Simulation summary

| formula | symmetry | case | method | Os isomer shift relative to a ¹⁸⁹Ir source [mm/s] | quadrupolar coupling constant at the Os nucleus [mm/s] |
|---|---|---|---|---|---|
| TaRuOsAl | F-43m | 189Os Mössbauer spectrum | DFT-r2SCAN | -0.07 | 0.00 |